| Compound | Symmetry | Case | expt. | Functional | Remark | Result |
|---|---|---|---|---|---|---|
| Tl2TcBr6 | Fm-3m | - | - | r2SCAN+rVV10 shifted to the HSE06 gap | - | linear absorption coefficient (direct transitions, 589 nm) 0.00 per μm; maximum theoretical PV efficiency for a 0.5-micrometer-thick absorber (direct absorption only) 8.4 % |
| SnSiO$_3$ | R-3, No. 148 | calculated at 600 K | - | r2SCAN+rVV10 | - | ω at 50% κ$_{ph}$ accumulation (100 nm grains) 79 cm⁻¹; ω at 90% κ$_{ph}$ accumulation (100 nm grains) 440 cm⁻¹ |
| CaAgF$_6$ | P-1, No. 2 | - | - | r2SCAN and HSE06 | - | highest longitudinal-optic (LO) polar mode frequency 648 cm⁻¹ |
| orthorhombic lanthanum gallate | Pnma, No. 62 | - | - | r²SCAN | - | O rms displacement from equilibrium along a, ⟨u_a²⟩^(1/2), at 298 K 0.085 angstrom; b-axis RMS displacement of O at 298 K 0.080 angstrom; r.m.s. amplitude of thermal vibration of O along the c-axis at T = 298 K 0.080 angstrom |
| Ga4TiO8 | C2/m | Ga on Ti's site | - | HSE06 | further charges may be stable | (+1/-1) charge transition level above the VBM 0.85 eV; (+1/-1) charge transition level below the CBM 3.41 eV |
| CaAuF6 | P-1 | - | - | r2SCAN shifted to the HSE06 gap | - | refractive index (589 nm, nearly ⊥ bc plane) 1.72; n(589 nm) at 35° from the b axis 1.74; index of refraction at 589 nm for light polarized 50° from the c-axis 3.01 |
| InAlN2 | I-42d | - | Al0.5In0.5N (alloy, wurtzite, P63mc): optical gap 2.56 eV (film, sputtered on sapphire, degenerate n-type 10^20-10^21 cm-3, Burstein-Moss shifted) | GW (G₀W₀@r2SCAN) | - | computed bandgap 2.8 eV |
| chalcopyrite TlCuSe$_2$ | - | - | - | r²SCAN | - | modulus of rigidity 20 GPa; tensile modulus 53 GPa |
| Na$_4$KI$_5$ | R-3m, No. 166 | - | - | SevenNet-0 (machine-learned potential) | - | C44 8.82 GPa; Voigt-Reuss-Hill Poisson ratio ν$_{VRH}$ 0.286; v$_L$ (polycrystal) 2.645 km/s; polycrystalline transverse sound velocity 1.447 km/s; θ$_D$ from the mean sound velocity 144.4 K |
| Ca$_3$Cu$_2$In$_9$ | Immm, No. 71 | - | - | r²SCAN | - | first-neighbor distance r(Cu–In) 2.75 angstrom; In–In nearest-neighbor distance 2.88 angstrom; first-neighbor distance r(Ca–Cu) 3.32 angstrom; first-neighbor distance r(Ca–In) 3.37 angstrom |
| Ca$_8$Mg$_2$Cu | C2/m, No. 12 | - | - | r²SCAN | - | average Bader charge of Ca 1.09 e; average Bader charge of Mg -2.73 e; average Bader charge of Cu -3.25 e |
| Na$_2$TlMnF$_8$ | C2/m, No. 12 | - | - | HSE06 | - | size of the largest magnetic moment inside any manganese atomic sphere 3.26 Bohr magnetons |